Compound & Space group & System & Method & Remark & Result \\
\hline
CdB2O4 & Cccm & uniaxially strained by +1.6% along [100] & r²SCAN & - & longest B bond length in the first coordination shell 1.508 angstrom; average transverse strain -0.260 % \\
InCu4Dy & F-43m & - & PBEsol+SOC & - & computed energy gap 0.0 eV \\
C3H9N3O2 & P212121 & - & r2SCAN+rVV10 & - & a-axis hole effective mass 2.9 m_e; hole effective mass along [001] 10 m_e; effective mass of holes in the b direction 14 m_e \\
ScInS2 & - & (11-20) film, about 7 Å thick (on the ordered crystal's own axes) & HSE & - & computed energy gap 1.4 eV \\
La4B4Br5 & C2/m & - & r2SCAN+rVV10 & - & PDOS(EF) of lanthanum 5d orbitals per eV per atom of La 0.084; PDOS(EF) of lanthanum 4f orbitals per eV per atom of La 0.023; PDOS(EF) of boron 2p orbitals per eV per atom of B 0.052; PDOS(EF) of bromine 4p orbitals per eV per atom of Br 0.004 \\
BeNa2SiO4 & P21/c & Li at the Be position & r2SCAN with HSE06 band edges & further charges may be stable & zero-phonon line for electron capture in charge state 0 4.42 eV; relaxation energy for electron capture in charge state 0 1.43 eV; avg. phonon energy (e⁻ capture at q = 0) 75 meV; Huang–Rhys factor (lower bound) for electron capture in the 0 charge state 19.0; classical CC-diagram barrier to nonradiative electron trapping by a defect of charge 0 1.56 eV; peak emission energy Eem for electron capture at charge 0 (if radiative) 2.99 eV \\
Zn2Sc3AlO8 & R-3m & - & GGA-PBEsol & - & directional harmonic mean hole mass ⟨1/mh*⟩⁻¹ 0.973 m_e \\
Nb14WIr & Cmmm & - & r²SCAN & - & unscreened plasma energy of the conduction electrons 6.09 eV; smallest eigenvalue of the unscreened plasma frequency tensor 5.14 eV; position of the lowest plasmon resonance 11.25 eV; Q_LSP (−ε′/ε″) at 633 nm 0.25; total solar absorptance of an opaque surface 31 %; T_lum (film thickness 10 nm) 17 % \\
ErLiCs2Br6 & R-3m & - & r2SCAN+rVV10 & - & ab-plane hole mass 2.1 m_e; hole effective mass along [001] 5.3 m_e \\
CuAu-ordered AlCuSe2 & - & T = 300 K & r2SCAN+rVV10 & - & phononic part of the thermal conductivity 2.0 W m-1 K-1; isotopically pure lattice thermal conductivity 2.0 W m-1 K-1; lattice thermal conductivity including grain-boundary scattering (100 nm grains) 1.6 W m-1 K-1; lattice contribution to the thermal diffusivity 1.1 mm²/s; CV per unit volume 1.81 MJ/(m³ K); heat-capacity-weighted anharmonic linewidth (% of frequency) 4.7 \\
MoLiCsF6 & C2 & - & r2SCAN+U & - & [101]-direction electron mass 31 m_e \\
AuLaBaTeSe2 & Cmcm & - & HSE06 with spin–orbit coupling & - & intrinsic electrical conductivity in the a direction divided by the relaxation time at 900 K 0.00047 ×10¹⁸ per Ω m s; b-axis electrical conductivity per relaxation time σ/τ of the undoped material at 900 K 5.9e-05 ×10¹⁸ per Ω m s; undoped conductivity σ along lattice vector c divided by scattering time τ at 900 K 0.00020 ×10¹⁸ per Ω m s \\